First-principles data

- orthorhombic Mn2BaO3 in Immm, no. 71, at a temperature of 600 K: r²SCAN+U lattice thermal conductivity (a) 2.2 W/(m K), lattice thermal conductivity (b) 2.9 W/(m K), lattice thermal conductivity (c) 2.4 W/(m K)